DFT results

Formula; Space group; System; Functional; Phonon thermal conductivity along the a axis [W/mK]; κ_L,b [W/mK]; Phonon thermal conductivity parallel to c [W/mK]
PbAs2O4; P21/c; at 600 K; r2SCAN meta-GGA; 0.72; 0.66; 0.69